First-principles data

## VNi3N [Pm-3m]
revPBE results
density of states N(E) averaged over approximately E_F ± 0.2 eV: 1.101 states/eV per atom
spin polarization near the Fermi level: 16.92 %
maximum local spin moment: 2.139 μ_B

## AlB2-type ZrB2, +0.8% strain applied along the [11-20] axis
PBE results
density of states N(E) averaged over approximately E_F ± 0.2 eV: 0.100 states/eV per atom
E(ε) − E(0): 1.029 meV atom⁻¹
applied uniaxial stress (σ > 0 for tension): 4.193 GPa

## ScSe [Fm-3m], same cell size and shape as YSe
LDA (VWN) results
density of states N(E) averaged over approximately E_F ± 0.2 eV: 0.772 states/eV per atom
average Fermi velocity: 5.451 10⁵ m/s

## AgIn [P-3m1]
PBE results
remark: doubtful
density of states N(E) averaged over approximately E_F ± 0.2 eV: 0.298 states/eV per atom
average Fermi velocity: 10.45 10⁵ m/s

## rock-salt TiC [Fm-3m]
PBE results
density of states N(E) averaged over approximately E_F ± 0.2 eV: 0.151 states/eV per atom
average Fermi velocity: 5.676 10⁵ m/s
ħω_p (directional average): 3.582 eV
product of resistivity and electron mean free path, averaged over directions: 23.44 10⁻¹⁶ Ω m²

## SrZn2Ge2 [I4/mmm]
r2SCAN results
density of states N(E) averaged over approximately E_F ± 0.2 eV: 0.177 states/eV per atom

## Cr2CoGa [Fm-3m], under 6 GPa
PBE results
remark: doubtful
density of states N(E) averaged over approximately E_F ± 0.2 eV: 1.061 states/eV per atom
spin polarization near the Fermi level: 65.59 %

## TaWMoAs3 [P3m1]
optB86b-vdW results
density of states N(E) averaged over approximately E_F ± 0.2 eV: 0.540 states/eV per atom

## In, (0001) film, ~14 Å thick
LDA results
density of states N(E) averaged over approximately E_F ± 0.2 eV: 0.498 states/eV per atom

## TaVMoP3 [P3m1], same cell size and shape as TaNbMoP3
PBEsol results
density of states N(E) averaged over approximately E_F ± 0.2 eV: 0.447 states/eV per atom
ħω_p (directional average): 3.208 eV
in-plane Drude plasma frequency: 3.296 eV
ω_p ∥ c: 3.026 eV
product of resistivity and electron mean free path, averaged over directions: 17.92 10⁻¹⁶ Ω m²
product of resistivity and electron mean free path in the ab plane: 15.92 10⁻¹⁶ Ω m²

## antiperovskite Ni3CdN, (001) biaxial strain, ε_∥ = +3%, ε_⊥ = 0
PBEsol results
density of states N(E) averaged over approximately E_F ± 0.2 eV: 0.709 states/eV per atom
ħω_p (directional average): 3.210 eV
in-plane Drude plasma frequency: 3.155 eV
ω_p ∥ c: 3.317 eV
product of resistivity and electron mean free path, averaged over directions: 14.39 10⁻¹⁶ Ω m²
product of resistivity and electron mean free path in the ab plane: 15.19 10⁻¹⁶ Ω m²

## LiNiBC [P4/nmm], same cell size and shape as YNiBC
r2SCAN results
density of states N(E) averaged over approximately E_F ± 0.2 eV: 0.698 states/eV per atom